Calculations on Sr2La3CoFe4O15 (R3m) with r2SCAN+U yield an orbital-resolved DOS at EF for Sr 4d (eV⁻¹ per Sr atom) of 0.001, an orbital-resolved DOS at EF for La 5d (eV⁻¹ per La atom) of 0.001, an orbital-resolved DOS at EF for La 4f (eV⁻¹ per La atom) of 0.001, an orbital-resolved DOS at EF for Co 3d (eV⁻¹ per Co atom) of 0.039, an orbital-resolved DOS at EF for Fe 3d (eV⁻¹ per Fe atom) of 0.053 and an orbital-resolved DOS at EF for O 2p (eV⁻¹ per O atom) of 0.051. Calculations on Fe2P3S (No. 6) with r2SCAN meta-GGA yield an orbital-resolved DOS at EF for Fe 3d (eV⁻¹ per Fe atom) of 0.33, an orbital-resolved DOS at EF for P 3p (eV⁻¹ per P atom) of 0.079 and an orbital-resolved DOS at EF for S 3p (eV⁻¹ per S atom) of 0.13. With r2SCAN meta-GGA, we obtain for Zr5Zn3In (No. 193) an orbital-resolved DOS at EF for Zr 4d (eV⁻¹ per Zr atom) of 1.16, an orbital-resolved DOS at EF for Zn 3d (eV⁻¹ per Zn atom) of 0.024, an orbital-resolved DOS at EF for In 5s (eV⁻¹ per In atom) of 0.023 and an orbital-resolved DOS at EF for In 5p (eV⁻¹ per In atom) of 0.11. With r2SCAN meta-GGA, we obtain for Ca2Pd3PtGe4 (P-4m2) an orbital-resolved DOS at EF for Ca 3d (eV⁻¹ per Ca atom) of 0.34, an orbital-resolved DOS at EF for Pd 4d (eV⁻¹ per Pd atom) of 0.27, an orbital-resolved DOS at EF for Pt 5d (eV⁻¹ per Pt atom) of 0.45, an orbital-resolved DOS at EF for Ge 4s (eV⁻¹ per Ge atom) of 0.058 and an orbital-resolved DOS at EF for Ge 4p (eV⁻¹ per Ge atom) of 0.47. With r2SCAN meta-GGA, we obtain for LaMgPt (P21/m) an orbital-resolved DOS at EF for La 5d (eV⁻¹ per La atom) of 1.08, an orbital-resolved DOS at EF for La 4f (eV⁻¹ per La atom) of 0.13 and an orbital-resolved DOS at EF for Pt 5d (eV⁻¹ per Pt atom) of 0.14. Calculations on NiRh2B (No. 62) with r2SCAN meta-GGA yield an orbital-resolved DOS at EF for Ni 3d (eV⁻¹ per Ni atom) of 0.99, an orbital-resolved DOS at EF for Rh 4d (eV⁻¹ per Rh atom) of 0.63 and an orbital-resolved DOS at EF for B 2p (eV⁻¹ per B atom) of 0.10. Calculations on Zr2NH2 (No. 164) with r2SCAN meta-GGA yield an orbital-resolved DOS at EF for Zr 4d (eV⁻¹ per Zr atom) of 0.74, an orbital-resolved DOS at EF for N 2p (eV⁻¹ per N atom) of 0.10 and an orbital-resolved DOS at EF for H 1s (eV⁻¹ per H atom) of 0.012. With r2SCAN meta-GGA, we obtain for BaCoAl6 (No. 123) an orbital-resolved DOS at EF for Ba 5d (eV⁻¹ per Ba atom) of 0.42, an orbital-resolved DOS at EF for Co 3d (eV⁻¹ per Co atom) of 0.94 and an orbital-resolved DOS at EF for Al 3p (eV⁻¹ per Al atom) of 0.31. Calculations on HfFeGe (Pnma) with r2SCAN meta-GGA yield an orbital-resolved DOS at EF for Hf 5d (eV⁻¹ per Hf atom) of 0.34, an orbital-resolved DOS at EF for Fe 3d (eV⁻¹ per Fe atom) of 0.36, an orbital-resolved DOS at EF for Ge 4s (eV⁻¹ per Ge atom) of 0.004 and an orbital-resolved DOS at EF for Ge 4p (eV⁻¹ per Ge atom) of 0.068. With r2SCAN meta-GGA, we obtain for Y12Mn5C15 (P-62m) an orbital-resolved DOS at EF for Y 4d (eV⁻¹ per Y atom) of 0.39, an orbital-resolved DOS at EF for Mn 3d (eV⁻¹ per Mn atom) of 0.57 and an orbital-resolved DOS at EF for C 2p (eV⁻¹ per C atom) of 0.13. With r2SCAN meta-GGA, we obtain for V2Ni9Ga (P4/mmm) an orbital-resolved DOS at EF for V 3d (eV⁻¹ per V atom) of 1.66, an orbital-resolved DOS at EF for Ni 3d (eV⁻¹ per Ni atom) of 0.41, an orbital-resolved DOS at EF for Ga 4s (eV⁻¹ per Ga atom) of 0.014 and an orbital-resolved DOS at EF for Ga 4p (eV⁻¹ per Ga atom) of 0.33. With r2SCAN meta-GGA, we obtain for Sc12Co5Sb (No. 71) an orbital-resolved DOS at EF for Sc 3d (eV⁻¹ per Sc atom) of 0.52, an orbital-resolved DOS at EF for Co 3d (eV⁻¹ per Co atom) of 0.35, an orbital-resolved DOS at EF for Sb 5s (eV⁻¹ per Sb atom) of 0.007 and an orbital-resolved DOS at EF for Sb 5p (eV⁻¹ per Sb atom) of 0.080. Calculations on Y4Sb3Te (No. 221) with r2SCAN+rVV10 yield an orbital-resolved DOS at EF for Y 4d (eV⁻¹ per Y atom) of 0.38, an orbital-resolved DOS at EF for Sb 5s (eV⁻¹ per Sb atom) of 0.002, an orbital-resolved DOS at EF for Sb 5p (eV⁻¹ per Sb atom) of 0.070, an orbital-resolved DOS at EF for Te 5s (eV⁻¹ per Te atom) of 0.003 and an orbital-resolved DOS at EF for Te 5p (eV⁻¹ per Te atom) of 0.051. Calculations on Hf4ZrPd (No. 123) with r2SCAN meta-GGA yield an orbital-resolved DOS at EF for Hf 5d (eV⁻¹ per Hf atom) of 0.70, an orbital-resolved DOS at EF for Zr 4d (eV⁻¹ per Zr atom) of 1.37 and an orbital-resolved DOS at EF for Pd 4d (eV⁻¹ per Pd atom) of 0.29. Calculations on Ca2PdPt3Si4 (No. 115) with r2SCAN meta-GGA yield an orbital-resolved DOS at EF for Ca 3d (eV⁻¹ per Ca atom) of 0.36, an orbital-resolved DOS at EF for Pd 4d (eV⁻¹ per Pd atom) of 0.35, an orbital-resolved DOS at EF for Pt 5d (eV⁻¹ per Pt atom) of 0.28 and an orbital-resolved DOS at EF for Si 3p (eV⁻¹ per Si atom) of 0.42. Calculations on TiPd5P (No. 123) with r2SCAN meta-GGA yield an orbital-resolved DOS at EF for Ti 3d (eV⁻¹ per Ti atom) of 1.07, an orbital-resolved DOS at EF for Pd 4d (eV⁻¹ per Pd atom) of 0.25 and an orbital-resolved DOS at EF for P 3p (eV⁻¹ per P atom) of 0.44. With r2SCAN meta-GGA, we obtain for Ti5In6 (No. 71) an orbital-resolved DOS at EF for Ti 3d (eV⁻¹ per Ti atom) of 0.85, an orbital-resolved DOS at EF for In 5s (eV⁻¹ per In atom) of 0.012 and an orbital-resolved DOS at EF for In 5p (eV⁻¹ per In atom) of 0.14. Calculations on BaYPd4In2 (No. 187) with r2SCAN meta-GGA yield an orbital-resolved DOS at EF for Ba 5d (eV⁻¹ per Ba atom) of 0.53, an orbital-resolved DOS at EF for Y 4d (eV⁻¹ per Y atom) of 0.62, an orbital-resolved DOS at EF for Pd 4d (eV⁻¹ per Pd atom) of 0.17, an orbital-resolved DOS at EF for In 5s (eV⁻¹ per In atom) of 0.050 and an orbital-resolved DOS at EF for In 5p (eV⁻¹ per In atom) of 0.66. With r2SCAN meta-GGA, we obtain for Sc4PtAg2In (R-3m) an orbital-resolved DOS at EF for Sc 3d (eV⁻¹ per Sc atom) of 0.95, an orbital-resolved DOS at EF for Pt 5d (eV⁻¹ per Pt atom) of 0.14, an orbital-resolved DOS at EF for Ag 4d (eV⁻¹ per Ag atom) of 0.084, an orbital-resolved DOS at EF for In 5s (eV⁻¹ per In atom) of 0.014 and an orbital-resolved DOS at EF for In 5p (eV⁻¹ per In atom) of 0.40. With r2SCAN meta-GGA, we obtain for Pd8Pt2Ga (C2/m) an orbital-resolved DOS at EF for Pd 4d (eV⁻¹ per Pd atom) of 1.21, an orbital-resolved DOS at EF for Pt 5d (eV⁻¹ per Pt atom) of 1.65, an orbital-resolved DOS at EF for Ga 4s (eV⁻¹ per Ga atom) of 0.085 and an orbital-resolved DOS at EF for Ga 4p (eV⁻¹ per Ga atom) of 0.15. Calculations on ordered ZnGa0.5Al4.5 (No. 123) with r2SCAN meta-GGA yield an orbital-resolved DOS at EF for Zn 3d (eV⁻¹ per Zn atom) of 0.018, an orbital-resolved DOS at EF for Ga 4s (eV⁻¹ per Ga atom) of 0.087, an orbital-resolved DOS at EF for Ga 4p (eV⁻¹ per Ga atom) of 0.25 and an orbital-resolved DOS at EF for Al 3p (eV⁻¹ per Al atom) of 0.23. Calculations on FeTeSe (No. 31) with r2SCAN meta-GGA yield an orbital-resolved DOS at EF for Fe 3d (eV⁻¹ per Fe atom) of 0.46, an orbital-resolved DOS at EF for Te 5s (eV⁻¹ per Te atom) of 0.006, an orbital-resolved DOS at EF for Te 5p (eV⁻¹ per Te atom) of 0.24 and an orbital-resolved DOS at EF for Se 4p (eV⁻¹ per Se atom) of 0.12. Calculations on Ta6Rh5Pt (No. 71) with r2SCAN meta-GGA yield an orbital-resolved DOS at EF for Ta 5d (eV⁻¹ per Ta atom) of 0.84, an orbital-resolved DOS at EF for Rh 4d (eV⁻¹ per Rh atom) of 0.34 and an orbital-resolved DOS at EF for Pt 5d (eV⁻¹ per Pt atom) of 0.19. With r2SCAN meta-GGA, we obtain for Ca6Zn5In (No. 65) an orbital-resolved DOS at EF for Ca 3d (eV⁻¹ per Ca atom) of 0.59, an orbital-resolved DOS at EF for Zn 3d (eV⁻¹ per Zn atom) of 0.006, an orbital-resolved DOS at EF for In 5s (eV⁻¹ per In atom) of 0.037 and an orbital-resolved DOS at EF for In 5p (eV⁻¹ per In atom) of 0.76. Calculations on HfTaCo2Ir2Zn2 (No. 115) with r2SCAN meta-GGA yield an orbital-resolved DOS at EF for Hf 5d (eV⁻¹ per Hf atom) of 0.33, an orbital-resolved DOS at EF for Ta 5d (eV⁻¹ per Ta atom) of 0.34, an orbital-resolved DOS at EF for Co 3d (eV⁻¹ per Co atom) of 0.25, an orbital-resolved DOS at EF for Ir 5d (eV⁻¹ per Ir atom) of 0.21 and an orbital-resolved DOS at EF for Zn 3d (eV⁻¹ per Zn atom) of 0.009. Calculations on La5Sn3S (No. 193) with r2SCAN meta-GGA yield an orbital-resolved DOS at EF for La 5d (eV⁻¹ per La atom) of 0.73, an orbital-resolved DOS at EF for La 4f (eV⁻¹ per La atom) of 0.051, an orbital-resolved DOS at EF for Sn 5s (eV⁻¹ per Sn atom) of 0.007, an orbital-resolved DOS at EF for Sn 5p (eV⁻¹ per Sn atom) of 0.092 and an orbital-resolved DOS at EF for S 3p (eV⁻¹ per S atom) of 0.029. Calculations on La4Ru2Cu (No. 8) with r2SCAN meta-GGA yield an orbital-resolved DOS at EF for La 5d (eV⁻¹ per La atom) of 0.69, an orbital-resolved DOS at EF for La 4f (eV⁻¹ per La atom) of 0.058, an orbital-resolved DOS at EF for Ru 4d (eV⁻¹ per Ru atom) of 0.30 and an orbital-resolved DOS at EF for Cu 3d (eV⁻¹ per Cu atom) of 0.048. Calculations on BiHgN (No. 12) with r2SCAN+rVV10 yield an orbital-resolved DOS at EF for Bi 6s (eV⁻¹ per Bi atom) of 0.002, an orbital-resolved DOS at EF for Bi 6p (eV⁻¹ per Bi atom) of 0.076, an orbital-resolved DOS at EF for Hg 5d (eV⁻¹ per Hg atom) of 0.004 and an orbital-resolved DOS at EF for N 2p (eV⁻¹ per N atom) of 0.003. With r2SCAN+rVV10, we obtain for Y3AsTe2 (No. 71) an orbital-resolved DOS at EF for Y 4d (eV⁻¹ per Y atom) of 0.70, an orbital-resolved DOS at EF for As 4s (eV⁻¹ per As atom) of 0.004, an orbital-resolved DOS at EF for As 4p (eV⁻¹ per As atom) of 0.057, an orbital-resolved DOS at EF for Te 5s (eV⁻¹ per Te atom) of 0.006 and an orbital-resolved DOS at EF for Te 5p (eV⁻¹ per Te atom) of 0.071. Calculations on Cs3YTh2Se6 (No. 12) with r2SCAN+rVV10 yield an orbital-resolved DOS at EF for Y 4d (eV⁻¹ per Y atom) of 1.08, an orbital-resolved DOS at EF for Th 6d (eV⁻¹ per Th atom) of 1.39, an orbital-resolved DOS at EF for Th 5f (eV⁻¹ per Th atom) of 0.43 and an orbital-resolved DOS at EF for Se 4p (eV⁻¹ per Se atom) of 0.087. With r2SCAN meta-GGA, we obtain for MgTi3Zn6 (No. 11) an orbital-resolved DOS at EF for Ti 3d (eV⁻¹ per Ti atom) of 0.80 and an orbital-resolved DOS at EF for Zn 3d (eV⁻¹ per Zn atom) of 0.009. With r2SCAN meta-GGA, we obtain for PdAgZnGa (F-43m) an orbital-resolved DOS at EF for Pd 4d (eV⁻¹ per Pd atom) of 0.21, an orbital-resolved DOS at EF for Ag 4d (eV⁻¹ per Ag atom) of 0.056, an orbital-resolved DOS at EF for Zn 3d (eV⁻¹ per Zn atom) of 0.007, an orbital-resolved DOS at EF for Ga 4s (eV⁻¹ per Ga atom) of 0.099 and an orbital-resolved DOS at EF for Ga 4p (eV⁻¹ per Ga atom) of 0.44.